DFT results

compound & symmetry & case & functional & result \\
\hline
Br2 Eu2 Te1 & R-3m & - & r2SCAN+rVV10 & hole mass (in the ab plane) 4.5 m_e \\
cristobalite-like GeSe2 & I-42d & gap: HSE06, wavelength: 589, thickness: 500 & r2SCAN+rVV10 with independent particles and HSE06's gap, at 589 nm & refractive index at 589 nm, if that lies below the direct gap 2.94; birefringence at 589 nm, if that lies below the direct gap 0.048 \\